With r²SCAN, we obtain for the (011) surface of Y6Fe3Ni (Amm2) a surface formation energy of 1.08 J/m^2.
Calculations on the chalcopyrite CdSiSb2(1 0 2) surface with r2SCAN+rVV10 yield a surface formation energy of 0.63 J/m^2.
Calculations on the Cu6Zn5Al(0 1 0) surface (Cmmm) (18.9 Å slab) with PET-MAD-S 1.6 (machine-learned potential) yield a surface formation energy of 1.35 J/m^2.
Calculations on the Zn3Al(11-20) surface (R-3m) (7.0 Å slab) with LDA (remark: doubtful: it includes the strain energy of another functional's geometry) yield a surface formation energy of 1.42 J/m^2.
Calculations on the (100) surface of AgPdZr2F11 (C2/m) (ending in F over F and 2 F) with r²SCAN yield a surface formation energy of 0.33 J/m^2.
With r²SCAN, we obtain for the (110) surface of LiBeGe14Bi (F-43m) a surface formation energy of 0.95 J/m^2.
Calculations on the Hf5Si3(10-10) surface (P63/mcm) with r²SCAN yield a surface formation energy of 2.34 J/m^2.
With r²SCAN, we obtain for the Sc2Hf2N3(2 0 1) surface (C2/m) a surface formation energy of 1.97 J/m^2.
With r²SCAN, we obtain for the (11-22) surface of Ga2AlAs3 (P3m1) a surface formation energy of 0.91 J/m^2.
With r²SCAN, we obtain for the CuPaO4(0 0 1) surface (I4/mcm) (remark: may be polar) a surface formation energy of 1.70 J/m^2.
With PET-OMAD-S (machine-learned potential), we obtain for the TiPdIn(10-10) surface (P63/mmc) (16.0 Å slab) a surface formation energy of 1.70 J/m^2.
Calculations on the (100) surface of Ti3Pt (Pm-3n) with r²SCAN yield a surface formation energy of 2.28 J/m^2.